First-principles data

As measured, LiF (Fm-3m) at ambient pressure has a shear modulus of 48.5 GPa, a Young's modulus of 91 GPa and a C12 of 42 GPa (300 K). As measured, LiF (cubic, Fm-3m) at ambient pressure has a C11 of 112 GPa (single crystal, 298 K) and a C44 of 62.8 GPa (single crystal, 298 K). As measured, LiF (rocksalt, Fm-3m) at ambient pressure has a Poisson's ratio of 0.22 (single crystal). With PET-OMAD-S (machine-learned potential), we obtain for lithium fluoride (under 20 GPa pressure) a shear modulus (Hill average) of 93.93 GPa, a Young's modulus (Hill average) of 231.2 GPa, an elastic constant C11 of 295.8 GPa, an elastic constant C12 of 66.92 GPa, an elastic constant C44 of 82.30 GPa and a Poisson's ratio (Hill average) of 0.231.